First-principles data

NaYbS<sub>2</sub> (R-3m, rhombohedral) by PBEsol -> unit cell volume (hexagonal axes) 258.0 Å³, number of formula units Z 3, volume per atom 21.50 Å³
Ru<sub>3</sub>Rh<sub>13</sub> (Amm2, orthorhombic) by r2SCAN -> conventional cell volume (Z = 2) 437.4 Å³
Cu3O (P-31m) by r2SCAN -> cell volume 85.69 Å³, number of atoms in the cell 8
VBr<sub>2</sub> (P-3m1, trigonal) by LDA (remark: not the ground state) -> unit cell volume (Z = 1) 70.41 Å³
NaAu<sub>2</sub> (Fd-3m, cubic) by MACE-MPA-0 (machine-learned potential) -> unit cell volume (24 atoms) 507.3 Å³
Ti<sub>8</sub>Cd<sub>2</sub>CuAg (Pmm2, orthorhombic) by PBEsol -> unit cell volume 199.9 Å³, number of formula units Z 1, volume per atom 16.66 Å³
Sc<sub>2</sub>V<sub>3</sub>O<sub>8</sub> (C2/m, monoclinic) by r2SCAN -> cell volume V 283.2 Å³, number of atoms in the cell 26
Al<sub>5</sub>P<sub>2</sub>As<sub>3</sub> (R3m, rhombohedral) by r2SCAN -> unit cell volume (hexagonal axes) 656.4 Å³, number of formula units Z 3